Calculated properties

- monoclinic BiTl3Te in #11: r²SCAN conventional cell volume 356.2 Å³, number of atoms in the cell 10
- orthorhombic NiRb2P2 in #63: r2SCAN+rVV10 conventional cell volume 523.6 Å³, number of atoms in the cell 20, volume per atom 26.18 Å³
- Y2IrSi in Amm2: PET-OMat-S (machine-learned potential) conventional cell volume (Z = 2) 176.4 Å³
- Rb2TiCl2F4 in C2/m: r²SCAN conventional cell volume 381.2 Å³, number of atoms in the cell 18